Calculated properties

compound & symmetry & system & theory & result \\
\hline
TiCrP & P-62m & - & PBEsol+DMFT & Sommerfeld coefficient 5.043 mJ/(mol K²) \\
Sc3InP & Pm-3m & - & r2SCAN meta-GGA & energy above hull (E_hull) 106 meV atom⁻¹; cohesive energy 4.43 eV atom⁻¹; D(E_F) 0.44 per eV per atom; γ_bare 5.20 mJ/(mol K²); mass per unit volume 4.01 g cm⁻³ \\
Co4Ni7Ir & P-1 & - & r2SCAN meta-GGA & energy above hull (E_hull) 16 meV atom⁻¹; cohesive energy 4.89 eV atom⁻¹; D(E_F) 0.86 per eV per atom; γ_bare 24.4 mJ/(mol K²); mass per unit volume 10.57 g cm⁻³; formation energy with SOC -0.006 eV atom⁻¹ \\
TiPdSi & Pnma & (010) surface, 3.7 Å film & PBEsol+DMFT & Sommerfeld coefficient 10.929 mJ/(mol K²) \\
PtCoRh4Al6 & Amm2 & - & PBEsol+DMFT & Sommerfeld coefficient 10.86 mJ/(mol K²) \\
Fe2Ga2S5 & P6_3/mmc & - & PBEsol+DMFT & Sommerfeld coefficient 30.105 mJ/(mol K²) \\
PdAl2 with 1/7 substitution of Pd atoms by Ag and 1/14 substitution of Al atoms by Bi & - & - & r2SCAN meta-GGA & volume change on formation from the elements 7.61 %; formation energy -0.494 eV/atom; energy with respect to the most stable combination of other phases 0.087 eV/atom \\
Sc2GeTe4 & R-3m & - & a learned potential, harmonic, at constant volume, without any electrons' part, on a structure that the potential relaxed and DFT didn't & MLIP harmonic C_V(298 K) 168.7 J/(mol K) \\
Sc2InN3 & P2/m & - & r2SCAN meta-GGA & minimum optical phonon frequency ω_min at the Γ point (imaginary modes negative) 120.1 cm-1; direction-averaged CLTE at 300 K 8.406 ppm/°C; heat-capacity-weighted average of the mode Grüneisen parameters at 300 K 1.863; heat capacity at 300 K under constant pressure 119.64 J/(mol K); third-law entropy at 298.15 K 111.60 J/(mol K) \\
La6RuIr2Cl3 & C2/m & - & r2SCAN+rVV10 & energy above hull (E_hull) 0.0 meV atom⁻¹; cohesive energy 5.68 eV atom⁻¹; D(E_F) 0.36 per eV per atom; γ_bare 10.2 mJ/(mol K²); mass per unit volume 7.12 g cm⁻³; formation energy with SOC -1.394 eV atom⁻¹ \\
Ta2Mo3 & I4/mmm & - & PBEsol+DMFT & Sommerfeld coefficient 7.245 mJ/(mol K²) \\
chalcopyrite LiGaTe2 & - & - & r2SCAN+rVV10 & C_v(50 K) 37.6 J/(mol K); C_v(100 K) 62.8 J/(mol K); C_v(200 K) 85.6 J/(mol K); C_v(298 K) 92.8 J/(mol K); C_v(600 K) 98.0 J/(mol K); C_v(1000 K) 99.2 J/(mol K) \\